Calculated properties

Within r2SCAN+U, Ca₂CoO₆Pt [#2] is found to have a nearest neighbours (Co–O) of 1.89 Å, a nearest neighbours (Pt–O) of 1.98 Å and a nearest neighbours (Ca–O) of 2.28 Å.
B₂BaS₄ [#14] (at 300 K) was studied in r2SCAN, where its frequency below which heat is carried (50%) equals 41 cm-1 and its frequency below which heat is carried (90%) equals 285 cm-1.
Within r2SCAN, CoIrSnZr [#216] is found to have a sizes of spin moments (with spin-orbit coupling, Co) of 1.74 μB, a sizes of spin moments (with spin-orbit coupling, Ir) of 0.26 μB and a net spin moment (with spin-orbit coupling) of 1.99 μB per formula unit.
Ba₃Pd₄Si₄ [#71] was studied in r2SCAN, where its mean Bader basin volume (Ba) equals 25.3 Å³, its mean Bader basin volume (Pd) equals 23.4 Å³ and its mean Bader basin volume (Si) equals 20.5 Å³.